Computed values

| Formula | Space group | Method | Density [g/cm³] | Energy above competing phases [meV/atom] | Cohesive energy [eV/atom] | States at Fermi level [per eV per atom] |
|---|---|---|---|---|---|---|
| La3Pd8Bi4 | Fm-3m | r2SCAN meta-GGA | 10.68 | 65 | 4.27 | 0.66 |